Calculated properties

r²SCAN+SOC run on alpha-cristobalite silica finished: unit cell volume = 172.1 Å³, number of formula units Z = 4
HSEsol run on fcc cesium finished: volume of the conventional unit cell (4 atoms) = 459.3 Å³
DFT (r2SCAN) run on hexagonal CsCuF4 in P-62m finished: unit-cell volume (Z = 3) = 299.7 Å³, volume per atom = 16.65 Å³
SevenNet-0 (machine-learned potential) run on O3-NaTiO2 finished: unit cell volume (hexagonal axes, Z = 3) = 130.5 Å³
DFT (PBE) run on hexagonal CaP (calcium monophosphide) in P-62m finished: cell volume = 290.2 Å³, number of atoms in the cell = 12
PET-OMAD-S (machine-learned potential) run on orthorhombic LaRu2Si2 in Fmmm finished: unit cell volume (Z = 4) = 347.6 Å³
DFT (r2SCAN) run on NiAl3 in Pnma finished: volume of the conventional unit cell (16 atoms) = 229.1 Å³, volume per atom = 14.32 Å³
SCAN run on Sn3N4 in I-43d finished: volume of the conventional unit cell (28 atoms) = 417.0 Å³
r²SCAN+rVV10 run on orthorhombic Ru3Al2Si in Cmmm finished: unit cell volume = 153.6 Å³, number of formula units Z = 2
DFT (r2SCAN) run on tetragonal HfPd5Al4 in P4/mmm finished: unit cell volume (Z = 1) = 149.1 Å³
r²SCANh run on triclinic HgZn15Si16N32 in P1 finished: volume of the conventional unit cell = 661.8 Å³, number of formula units Z = 1
DFT (PBEsol) run on tetragonal Hf8NiAg3 in P4/mmm finished: unit-cell volume = 230.2 Å³, number of formula units Z = 1